Q: What does DFT-LDA give for hexagonal AlHfSi (#189)?
A: The near-Fermi-level density of states (DOS, window half-width ≈ 0.2 eV) is 0.622 states/eV per atom.

Task: estimate the DFT (r2SCAN) result for tetragonal Nb$_{4}$CaO$_{6}$ (#123) (remark: metallic, and in good metals electrons carry most of the heat).
Answer: K/G 2.04, speed of longitudinal sound waves 7.42 km/s, transverse wave speed c$_{T}$ 4.04 km/s, Debye sound velocity v$_{D}$ 4.50 km/s, Debye temperature 576 K and minimum lattice thermal conductivity 1.6 W/mK

Q: What does r2SCAN+rVV10 give for trigonal AlAgCs$_{2}$Cl$_{6}$ (#164)?
A: The d$_{NN}$(Al–Cl) is 2.35 angstrom, the d$_{NN}$(Ag–Cl) is 2.70 angstrom and the d$_{NN}$(Cs–Cl) is 3.56 angstrom.

Q: What does DFT (r2SCAN) give for tetragonal GaNi$_{6}$Si (#123) (remark: metallic, and in good metals electrons carry most of the heat)?
A: The K/G is 2.03, the speed of longitudinal sound waves is 6.48 km/s, the transverse wave speed c$_{T}$ is 3.53 km/s, the Debye sound velocity v$_{D}$ is 3.94 km/s, the Debye temperature is 532 K and the minimum lattice thermal conductivity is 1.5 W/mK.